Computed values

We ran hybrid DFT (HSE06) on α-aluminium hydride and found that its unit cell volume (hexagonal axes) is 197.3 Å³ and its number of atoms in the cell is 24.
When InAl2BSb4 (R3m) is calculated with PET-MAD-S 1.6 (machine-learned potential), the unit cell volume (hexagonal axes, 24 atoms) is 668.8 Å³ and the volume per atom is 27.87 Å³.
We ran r2SCAN+U on Cu2Fe5(PO4)6 (P-1) and found that its unit cell volume is 409.2 Å³, its number of atoms in the cell is 37 and its volume per atom is 11.06 Å³.
We ran DFT (r2SCAN) on LuCoPO (P4/nmm) and found that its unit cell volume is 110.2 Å³, its number of formula units Z is 2 and its volume per atom is 13.77 Å³.